Simulation summary

1. Cs2SeN2 (R-3m): MS-PBEl unit cell volume (hexagonal axes) 516.8 Å³, number of atoms in the cell 15
2. Bi2YLi2K (P-3m1): r2SCAN unit cell volume (6 atoms) 173.6 Å³